{"compound": "Mo8Nb3W", "space_group": "Immm", "method": "r2SCAN", "number of electrons in occupied 4d states per Nb atom": 4.1, "normalized first moment of the occupied Nb 4d projected density of states about EF [eV]": -2.49, "number of electrons in occupied 5d states per W atom": 4.8, "normalized first moment of the occupied W 5d projected density of states about EF [eV]": -2.78, "number of electrons in occupied 4d states per Mo atom": 5.2, "normalized first moment of the occupied Mo 4d projected density of states about EF [eV]": -2.60}
{"compound": "Cl6FeU", "space_group": "C2/m", "method": "r²SCAN+U+rVV10", "number of electrons in occupied 3d states per Fe atom": 6.2, "centroid of the occupied Fe 3d PDOS (E_VBM = 0) [eV]": -4.41, "number of electrons in occupied 6d states per U atom": 2.1, "number of electrons in occupied 5f states per U atom": 2.8, "centroid of the occupied U 5f PDOS (E_VBM = 0) [eV]": -0.84, "number of electrons in occupied 3p states per Cl atom": 5.4}
{"compound": "Ca3Au2Sb2", "space_group": "C2/m", "method": "r²SCAN+rVV10", "number of electrons in occupied 5d states per Au atom": 9.8, "normalized first moment of the occupied Au 5d projected density of states about EF [eV]": -4.57, "number of electrons in occupied 5s states per Sb atom": 1.8, "normalized first moment of the occupied Sb 5s projected density of states about EF [eV]": -9.37, "number of electrons in occupied 5p states per Sb atom": 4.5, "normalized first moment of the occupied Sb 5p projected density of states about EF [eV]": -2.43}
{"compound": "CsF5S", "space_group": "P2_1/m", "method": "r2SCAN", "number of electrons in occupied 5p states per Cs atom": 6.0, "centroid of the occupied Cs 5p PDOS (E_VBM = 0) [eV]": -5.57, "number of electrons in occupied 3p states per S atom": 1.8, "centroid of the occupied S 3p PDOS (E_VBM = 0) [eV]": -6.23, "number of electrons in occupied 2p states per F atom": 5.4, "centroid of the occupied F 2p PDOS (E_VBM = 0) [eV]": -3.66}
{"compound": "Ca4LaAg5", "space_group": "P4/mmm", "method": "r2SCAN", "number of electrons in occupied 5d states per La atom": 2.5, "normalized first moment of the occupied La 5d projected density of states about EF [eV]": -1.70, "number of electrons in occupied 4f states per La atom": 0.1, "normalized first moment of the occupied La 4f projected density of states about EF [eV]": -1.58, "number of electrons in occupied 4d states per Ag atom": 9.9, "normalized first moment of the occupied Ag 4d projected density of states about EF [eV]": -5.05}
{"compound": "RhSr", "space_group": "P6_3/mmc", "method": "r2SCAN", "number of electrons in occupied 4d states per Rh atom": 8.7, "normalized first moment of the occupied Rh 4d projected density of states about EF [eV]": -2.12}
{"compound": "CoNb2S6", "space_group": "P-1", "method": "r²SCAN+rVV10", "number of electrons in occupied 3d states per Co atom": 7.7, "normalized first moment of the occupied Co 3d projected density of states about EF [eV]": -1.97, "number of electrons in occupied 4d states per Nb atom": 3.9, "number of electrons in occupied 3p states per S atom": 4.4, "normalized first moment of the occupied S 3p projected density of states about EF [eV]": -3.22}
{"compound": "DyNa3Nd2Te6", "space_group": "C2/m", "method": "r²SCAN+rVV10", "number of electrons in occupied 5d states per Nd atom": 1.9, "number of electrons in occupied 5d states per Dy atom": 1.9, "number of electrons in occupied 5s states per Te atom": 1.7, "centroid of the occupied Te 5s PDOS (E_VBM = 0) [eV]": -10.16, "number of electrons in occupied 5p states per Te atom": 4.8, "centroid of the occupied Te 5p PDOS (E_VBM = 0) [eV]": -1.72}
{"compound": "C14H12N2O2", "space_group": "Pc", "method": "r²SCAN+rVV10", "number of electrons in occupied 2p states per C atom": 2.7, "centroid of the occupied C 2p PDOS (E_VBM = 0) [eV]": -5.13, "number of electrons in occupied 1s states per H atom": 0.7, "centroid of the occupied H 1s PDOS (E_VBM = 0) [eV]": -5.84, "number of electrons in occupied 2p states per O atom": 4.6, "centroid of the occupied O 2p PDOS (E_VBM = 0) [eV]": -4.17}
{"compound": "Br14Co3Cs6", "space_group": "P1", "method": "r²SCAN+U+rVV10", "number of electrons in occupied 5p states per Cs atom": 6.0, "normalized first moment of the occupied Cs 5p projected density of states about EF [eV]": -6.69, "number of electrons in occupied 3d states per Co atom": 7.3, "normalized first moment of the occupied Co 3d projected density of states about EF [eV]": -3.27, "number of electrons in occupied 4p states per Br atom": 5.6, "normalized first moment of the occupied Br 4p projected density of states about EF [eV]": -1.29}
{"compound": "La2RuSi2", "space_group": "C2/m", "method": "r2SCAN", "number of electrons in occupied 3p states per Si atom": 2.7, "normalized first moment of the occupied Si 3p projected density of states about EF [eV]": -2.56}
{"compound": "AuIn5Y6", "space_group": "Cmmm", "method": "r2SCAN", "number of electrons in occupied 5p states per In atom": 2.3, "normalized first moment of the occupied In 5p projected density of states about EF [eV]": -2.18}
{"compound": "Rb10SeTe4", "space_group": "I4/m", "method": "r²SCAN+rVV10", "number of electrons in occupied 4p states per Se atom": 5.4, "centroid of the occupied Se 4p PDOS (E_VBM = 0) [eV]": -0.26}
{"compound": "Ca3Cr2Li4N6", "space_group": "C2/m", "method": "r2SCAN", "number of electrons in occupied 3d states per Cr atom": 4.4, "normalized first moment of the occupied Cr 3d projected density of states about EF [eV]": -3.68, "number of electrons in occupied 2p states per N atom": 4.5, "normalized first moment of the occupied N 2p projected density of states about EF [eV]": -3.88}
{"compound": "ClI2K7O2", "space_group": "I4/mmm", "method": "r²SCAN+rVV10", "number of electrons in occupied 3p states per Cl atom": 5.7, "centroid of the occupied Cl 3p PDOS (E_VBM = 0) [eV]": -4.39}
{"compound": "N2SY4", "space_group": "C2/m", "method": "r2SCAN", "number of electrons in occupied 4d states per Y atom": 1.8, "normalized first moment of the occupied Y 4d projected density of states about EF [eV]": -2.53, "number of electrons in occupied 2p states per N atom": 4.1, "normalized first moment of the occupied N 2p projected density of states about EF [eV]": -3.65, "number of electrons in occupied 3p states per S atom": 4.6, "normalized first moment of the occupied S 3p projected density of states about EF [eV]": -4.80}
{"compound": "LaRh4Cu", "space_group": "P-6m2", "method": "r2SCAN", "number of electrons in occupied 5d states per La atom": 2.1, "normalized first moment of the occupied La 5d projected density of states about EF [eV]": -2.55, "number of electrons in occupied 4f states per La atom": 0.2, "normalized first moment of the occupied La 4f projected density of states about EF [eV]": -1.83, "number of electrons in occupied 4d states per Rh atom": 8.2, "normalized first moment of the occupied Rh 4d projected density of states about EF [eV]": -2.49}
{"compound": "O6PbSbTa", "space_group": "P-31c", "method": "r2SCAN", "number of electrons in occupied 6s states per Pb atom": 1.9, "centroid of the occupied Pb 6s PDOS (E_VBM = 0) [eV]": -5.44, "number of electrons in occupied 6p states per Pb atom": 0.8, "centroid of the occupied Pb 6p PDOS (E_VBM = 0) [eV]": -3.59, "number of electrons in occupied 5d states per Ta atom": 2.3, "centroid of the occupied Ta 5d PDOS (E_VBM = 0) [eV]": -4.32}
{"compound": "ORuZr6", "space_group": "P-1", "method": "r2SCAN", "number of electrons in occupied 4d states per Zr atom": 3.0, "normalized first moment of the occupied Zr 4d projected density of states about EF [eV]": -1.80, "number of electrons in occupied 4d states per Ru atom": 7.3, "normalized first moment of the occupied Ru 4d projected density of states about EF [eV]": -2.67, "number of electrons in occupied 2p states per O atom": 4.8, "normalized first moment of the occupied O 2p projected density of states about EF [eV]": -7.00}
{"compound": "PtSiTa", "space_group": "Pnma", "method": "r2SCAN", "number of electrons in occupied 5d states per Ta atom": 4.2, "normalized first moment of the occupied Ta 5d projected density of states about EF [eV]": -3.06, "number of electrons in occupied 5d states per Pt atom": 8.9, "normalized first moment of the occupied Pt 5d projected density of states about EF [eV]": -5.12, "number of electrons in occupied 3p states per Si atom": 3.0, "normalized first moment of the occupied Si 3p projected density of states about EF [eV]": -5.13}
{"compound": "CuIn2La", "space_group": "I4/mmm", "method": "r2SCAN", "number of electrons in occupied 5s states per In atom": 1.2, "normalized first moment of the occupied In 5s projected density of states about EF [eV]": -5.25, "number of electrons in occupied 5p states per In atom": 1.9, "normalized first moment of the occupied In 5p projected density of states about EF [eV]": -2.28}
{"compound": "Fe2S4Tl3", "space_group": "Pnma", "method": "r2SCAN", "number of electrons in occupied 6s states per Tl atom": 1.8, "centroid of the occupied Tl 6s PDOS (E_VBM = 0) [eV]": -4.67, "number of electrons in occupied 6p states per Tl atom": 1.0, "number of electrons in occupied 3d states per Fe atom": 6.3, "centroid of the occupied Fe 3d PDOS (E_VBM = 0) [eV]": -3.40, "number of electrons in occupied 3p states per S atom": 4.8}
{"compound": "F10Mg3Rb4", "space_group": "I4/mmm", "method": "r2SCAN", "number of electrons in occupied 4p states per Rb atom": 6.0, "centroid of the occupied Rb 4p PDOS (E_VBM = 0) [eV]": -6.60, "number of electrons in occupied 2p states per F atom": 5.8, "centroid of the occupied F 2p PDOS (E_VBM = 0) [eV]": -1.00}
{"compound": "Mg3ZnO4", "space_group": "Pmmm", "method": "r2SCAN", "number of electrons in occupied 3d states per Zn atom": 9.9, "centroid of the occupied Zn 3d PDOS (E_VBM = 0) [eV]": -4.63, "number of electrons in occupied 2p states per O atom": 5.5, "centroid of the occupied O 2p PDOS (E_VBM = 0) [eV]": -2.60}
{"compound": "Ca2Ni3IrSb4", "space_group": "P-4m2", "method": "r2SCAN", "number of electrons in occupied 5p states per Sb atom": 3.8, "normalized first moment of the occupied Sb 5p projected density of states about EF [eV]": -3.95}
{"compound": "BaCuS2ScTe", "space_group": "Cmcm", "method": "r²SCAN+rVV10", "number of electrons in occupied 5p states per Ba atom": 6.0, "centroid of the occupied Ba 5p PDOS (E_VBM = 0) [eV]": -13.78, "number of electrons in occupied 3d states per Cu atom": 9.7, "centroid of the occupied Cu 3d PDOS (E_VBM = 0) [eV]": -2.71, "number of electrons in occupied 3d states per Sc atom": 1.7, "number of electrons in occupied 5s states per Te atom": 1.8}
{"compound": "BiCd2O6Rb3", "space_group": "C2/m", "method": "r2SCAN", "number of electrons in occupied 4p states per Rb atom": 5.9, "centroid of the occupied Rb 4p PDOS (E_VBM = 0) [eV]": -10.08, "number of electrons in occupied 6s states per Bi atom": 1.0, "centroid of the occupied Bi 6s PDOS (E_VBM = 0) [eV]": -8.35, "number of electrons in occupied 6p states per Bi atom": 1.2, "centroid of the occupied Bi 6p PDOS (E_VBM = 0) [eV]": -3.26}
{"compound": "Y3Hf3Rh9Si2", "space_group": "P-62m", "method": "r2SCAN", "number of electrons in occupied 4d states per Y atom": 2.0, "normalized first moment of the occupied Y 4d projected density of states about EF [eV]": -2.72, "number of electrons in occupied 5d states per Hf atom": 2.8, "normalized first moment of the occupied Hf 5d projected density of states about EF [eV]": -2.91, "number of electrons in occupied 4d states per Rh atom": 8.4, "normalized first moment of the occupied Rh 4d projected density of states about EF [eV]": -2.94}
{"compound": "AlCuIrTa", "space_group": "F-43m", "method": "r2SCAN", "number of electrons in occupied 3p states per Al atom": 2.6, "centroid of the occupied Al 3p PDOS (E_VBM = 0) [eV]": -3.96}
{"compound": "NOZr3", "space_group": "R-3", "method": "r2SCAN", "number of electrons in occupied 4d states per Zr atom": 2.7, "normalized first moment of the occupied Zr 4d projected density of states about EF [eV]": -2.50, "number of electrons in occupied 2p states per O atom": 4.9, "normalized first moment of the occupied O 2p projected density of states about EF [eV]": -6.93, "number of electrons in occupied 2p states per N atom": 4.1, "normalized first moment of the occupied N 2p projected density of states about EF [eV]": -4.93}
{"compound": "Sc6RhAs2", "space_group": "P-62m", "method": "r2SCAN", "number of electrons in occupied 4p states per As atom": 4.1, "normalized first moment of the occupied As 4p projected density of states about EF [eV]": -3.68}
{"compound": "AuLa2Pd4Sb3", "space_group": "P-4m2", "method": "r2SCAN", "number of electrons in occupied 5d states per La atom": 2.1, "normalized first moment of the occupied La 5d projected density of states about EF [eV]": -2.43, "number of electrons in occupied 4f states per La atom": 0.2, "normalized first moment of the occupied La 4f projected density of states about EF [eV]": -1.80, "number of electrons in occupied 4d states per Pd atom": 9.3, "normalized first moment of the occupied Pd 4d projected density of states about EF [eV]": -3.29}